Simulation summary

Calculations on tetragonal Al$_{2}$CS in No. 115 with DFT (r2SCAN) yield an rms displacement of Al along c at 298 K of 0.071 angstrom, an rms thermal displacement of Al atoms normal to the c axis at 298 K of 0.070 angstrom, an rms displacement of C along c at 298 K of 0.074 angstrom, an rms thermal displacement of C atoms normal to the c axis at 298 K of 0.069 angstrom, an rms displacement of S along c at 298 K of 0.066 angstrom and an rms thermal displacement of S atoms normal to the c axis at 298 K of 0.072 angstrom.